First-principles data

crystal, symmetry, functional, result
CdZnGeO4, "Pmma, orthorhombic", PBE, unit cell volume 170.1 Å³; number of atoms in the cell 14
VSe, P63/mmc, r²SCAN+rVV10, unit cell volume 72.60 Å³; number of formula units Z 2